Simulation summary

crystal & space group & functional & wire-grid polarizer extinction ratio at 248 nm [dB] & optical transmission through the wire-grid polarizer (WGP) at 248 nm [%] \\
\hline
Bi1 Li6 Te2 & P-3m1, no. 164 & Meep, on r2SCAN+D4 & 45.9 & 38 \\